Within optB88-vdW, Ni₂Si in Pnma is found to have a cell volume V of 133.4 Å³, a number of formula units Z of 4 and a volume per atom of 11.12 Å³.
Within rev-vdW-DF2, CrNiCl₃Br₃ in R3 is found to have a cell volume V (hexagonal axes, 24 atoms) of 557.6 Å³ and a volume per atom of 23.23 Å³.
Within DFT-PBEsol, InAl₂N₂As in P3m1 is found to have a cell volume V (6 atoms) of 94.66 Å³ and a volume per atom of 15.78 Å³.
Within DFT-r2SCAN, La₃SbN₂ in Pmmn is found to have a cell volume V of 295.3 Å³ and a number of atoms in the cell of 12.
Y3GeC in Cmcm was studied in DFT-r2SCAN, where its cell volume V equals 444.0 Å³ and its number of atoms in the cell equals 20.
Within PET-OMat-S (machine-learned potential), FeGa₃ in P4₂/mnm is found to have a cell volume V of 257.1 Å³ and a number of atoms in the cell of 16.
Within DFT-r2SCAN, Hg2SeTe in P3m1 is found to have a cell volume V of 260.2 Å³, a number of formula units Z of 2 and a volume per atom of 32.52 Å³.
Within DFT-r2SCAN, Ga₂V₃S₆ in P-3m1 is found to have a cell volume V of 210.0 Å³, a number of formula units Z of 1 and a volume per atom of 19.09 Å³.
Within MACE-MPA-0 (machine-learned potential), Ba2O2Te in C2/m is found to have a cell volume V (10 atoms) of 264.8 Å³.
Sc₃Pd₂Ni in P4/mmm was studied in r2SCAN+rVV10, where its cell volume V equals 101.6 Å³ and its number of formula units Z equals 1.
Ba2La2MgTi3O12 in P1 was studied in DFT-r2SCAN, where its cell volume V equals 251.0 Å³ and its number of formula units Z equals 1.
Within DFT-r2SCAN, ordered Ba₀.₂₅Sr₀.₇₅O₂ in Fmmm is found to have a cell volume V (48 atoms) of 764.6 Å³ and a volume per atom of 15.93 Å³.
Hg₃Bi₂Sb₂ in R3m was studied in r2SCAN+D4, where its cell volume V (hexagonal axes, 21 atoms) equals 639.2 Å³.
CaBeCO₂F₄ in C2 was studied in DFT-r2SCAN, where its cell volume V (18 atoms) equals 254.7 Å³ and its volume per atom equals 14.15 Å³.
Within r2SCAN+rVV10, Cs₂InGaTe₄ in Cc is found to have a cell volume V of 2620 Å³, a number of formula units Z of 8 and a volume per atom of 40.93 Å³.
Ca₂AgSbS₄ in P2/m was studied in DFT-r2SCAN, where its cell volume V (8 atoms) equals 179.2 Å³.
OsGa in Pm-3m was studied in WC, where its cell volume V equals 27.67 Å³, its number of atoms in the cell equals 2 and its volume per atom equals 13.83 Å³.
Within OFR2, Zr2AgIn in P4/mmm is found to have a cell volume V (Z = 1) of 81.37 Å³.
Within DFT (LDA), Th3P4-type Zr₃N₄ is found to have a cell volume V of 292.4 Å³ and a number of formula units Z of 4.
Within PBE0, rock-salt YSb is found to have a cell volume V of 237.7 Å³ and a number of formula units Z of 4.
Within DFT-r2SCAN, Ta₇Ir in I4/mmm is found to have a cell volume V (16 atoms) of 277.4 Å³.
Within SCAN, MgNiP in P4/nmm is found to have a cell volume V of 82.95 Å³ and a number of formula units Z of 2.
Sc₃RuCu₂ in P4/mmm was studied in vdW-DF2, where its cell volume V (Z = 1) equals 108.3 Å³.
MnRu₄Ga₃ in R-3m was studied in DFT-HSE06 (remark: not the ground state), where its cell volume V (hexagonal axes, Z = 3) equals 323.3 Å³ and its volume per atom equals 13.47 Å³.